Computed values

At the DFT (r2SCAN) level, Ca2PdZn16 (R3m) shows an absorption of a small sphere in water (400 to 700 nm) of 13 μm²/μm³ and an absorption of a small sphere in water (700 to 1350 nm) of 3.0 μm²/μm³.
At the DFT (r2SCAN) level, LuGeS (P4/nmm) shows a density of 7.868 g/cm³, a mean distance to the nearest neighbour of 2.679 Å, a lattice constant a of 3.698 Å, a lattice constant c of 8.629 Å and a mean distance from the Lu site to its 9 nearest neighbours of 2.918 Å.